According to MS-B86bl, tetragonal SeSn3Te2 in I4/mmm has a volume of the unit cell of 365.2 Å³, a number of formula units Z of 2 and a volume per atom of 30.44 Å³.
At the r²SCAN+rVV10 level, tetragonal Co3NiS4 in I-42m shows a cell volume (Z = 2) of 269.3 Å³.
According to PBE+D3(BJ), cubic diamond (carbon) has a conventional cell volume of 45.77 Å³ and a number of atoms in the cell of 8.
At the r²SCAN+rVV10 level, Hg3Bi2P4 in P4/mmm shows a conventional cell volume (Z = 1) of 214.5 Å³.
According to r²SCAN, tetragonal Co2LaN2Sr in P4_2/nnm has a cell volume V of 198.7 Å³ and a number of atoms in the cell of 12.
According to PBEsol, ZnSiPAs in Cc has a conventional cell volume (Z = 4) of 319.9 Å³ and a volume per atom of 19.99 Å³.
At the rVV10 level, Bi4Te2S in R-3m shows a volume of the conventional unit cell (hexagonal axes, Z = 3) of 713.4 Å³.
At the PBEsol level, orthorhombic Co3NiPdPt in Pmm2 shows a cell volume V of 72.43 Å³, a number of formula units Z of 1 and a volume per atom of 12.07 Å³.
According to rigid-ion Morse (force field), tetragonal Ba2O6SnZr in P4/mmm has a unit cell volume of 144.3 Å³ and a number of formula units Z of 1.
At the PBE level, rhombohedral C6Mn20Ni3 in R3m shows a unit cell volume (hexagonal axes) of 842.2 Å³ and a number of formula units Z of 3.
According to PBEsol, erlichmanite (osmium disulfide) has a volume of the conventional unit cell of 176.4 Å³ and a number of formula units Z of 4.
According to PBEsol, hexagonal AgAuSr in P-6m2 has a unit-cell volume of 75.10 Å³, a number of formula units Z of 1 and a volume per atom of 25.03 Å³.
At the PBEsol level, monoclinic HfNb5 in C2/m shows a unit cell volume of 217.1 Å³ and a number of formula units Z of 2.
According to PBEsol, trigonal HgMgO3Zn in P3m1 has a unit cell volume (Z = 1) of 80.14 Å³ and a volume per atom of 13.36 Å³.
According to HSE06, triclinic BeSeTeZn in P1 has a conventional cell volume of 273.3 Å³, a number of atoms in the cell of 12 and a volume per atom of 22.78 Å³.
At the PBEsol level, WNb in Cmmm shows a unit cell volume of 65.57 Å³ and a number of atoms in the cell of 4.
According to PBEsol, orthorhombic Ta2O5 (tantalum pentoxide) in Pmmn has a volume of the conventional unit cell (Z = 2) of 192.9 Å³ and a volume per atom of 13.78 Å³.
At the PET-OMAD-S (machine-learned potential) level, CdAl2Te4 in P-42m shows a volume of the conventional unit cell (Z = 1) of 221.7 Å³.
At the r²SCAN+rVV10 level, hexagonal OZr3 in P6_322 shows a cell volume V (Z = 2) of 142.6 Å³.
According to r²SCAN, cesium silver indium chloride double perovskite in Fm-3m has a volume of the unit cell (40 atoms) of 1163 Å³.
At the r²SCAN level, hexagonal Pd5Pt in P-6m2 shows a unit cell volume of 90.27 Å³ and a number of formula units Z of 1.
At the PBEsol level, diaboleite (Cl2CuH4O4Pb2) shows a cell volume of 185.4 Å³, a number of formula units Z of 1 and a volume per atom of 14.26 Å³.
At the r²SCAN+rVV10 level, NaSrBi6 in Fm-3m shows a conventional cell volume of 980.8 Å³ and a number of atoms in the cell of 32.
According to r²SCAN, tetragonal CoScSi in P4/nmm has a unit cell volume of 90.36 Å³ and a number of formula units Z of 2.